Calculated properties

Calculations on Ni5Cu2Sb (I4/mmm) with r²SCAN+rVV10 yield a V/N of 11.6 Å³/atom. Calculations on CoSbTe (Pmn21) with PBEsol with spin–orbit coupling yield a resistivity ρ at 300 K of 25.0 μΩ·cm. With r²SCAN, we obtain for La5NbN6 (C2/m) a C_abs/V of a small sphere in water (400–700 nm) of 9.5 μm²/μm³ and a C_abs/V of a small sphere in water (700–1350 nm) of 17 μm²/μm³. Calculations on CoGe (Pnma) (at 600 K) with r²SCAN yield a 50% thermal conductivity accumulation frequency of 97 cm⁻¹ and a 90% thermal conductivity accumulation frequency of 209 cm⁻¹. Calculations on Sc3Sn (Pm-3m) with r²SCAN yield a mean Sc Bader volume of 17.1 Å3 and a mean Sn Bader volume of 40.8 Å3. With PET-MAD-S 1.6 (machine-learned potential), we obtain for CdInAlTe4 (I-4) a lowest q = 0 optical phonon frequency ν_opt (minus sign if imaginary) of 51.85 cm⁻¹, a direction-averaged lattice contribution to the thermal conductivity at 300 K of 3.528 W/m-K, a κ_L perpendicular to c at 300 K of 3.223 W/m-K, a lattice thermal conductivity parallel to c (300 K) of 4.138 W/m-K and a Tr(κ_L)/3 at 300 K with zero isotopic mass variance of 3.577 W/m-K. With r²SCAN+rVV10, we obtain for SmYbSe3 (Cmcm) a L* value of 55, an a* coordinate in CIELAB color space of -1, a b* coordinate in CIELAB colour space of -1 and a chroma (C*_ab) of 1. Calculations on ZnV2O6 (Pbcn) with r²SCAN yield a ΔE_f of -2.32 eV per atom. Calculations on KHf2N3 (P-3m1) with r²SCAN yield a lowest q = 0 optical phonon frequency ν_opt (minus sign if imaginary) of 68.74 cm⁻¹, a direction-averaged lattice contribution to the thermal conductivity at 300 K of 15.67 W/m-K, a κ_L perpendicular to c at 300 K of 21.36 W/m-K, a lattice thermal conductivity parallel to c (300 K) of 4.282 W/m-K and a Tr(κ_L)/3 at 300 K with zero isotopic mass variance of 16.13 W/m-K. With r²SCAN+rVV10, we obtain for Ba2AgGa (R3m) a shortest Ag–Ga distance of 2.73 Å, a shortest Ba–Ag distance of 3.43 Å and a shortest Ba–Ga distance of 3.43 Å. With r²SCAN, we obtain for SrNiGa6 (P4/mmm) (remark: metallic, and in good metals electrons carry most of the heat) an electronic thermal conductivity from the Wiedemann–Franz law at 300 K of 50 W/m-K, a bulk-to-shear modulus ratio of 1.87, a P-wave velocity V_P of 4.50 km/s, a shear wave velocity of 2.51 km/s, a Debye-averaged speed of sound of 2.80 km/s, a Debye temp. of 316 K and a κ_L,min of 0.76 W/m-K. Calculations on ZnGaAlS3O (P1) with HISS yield a longitudinal sound speed in the polycrystalline material of 5.717 km/s, a speed of sound (shear waves, polycrystal) of 3.186 km/s and a Debye characteristic temperature from elastic data of 398.4 K.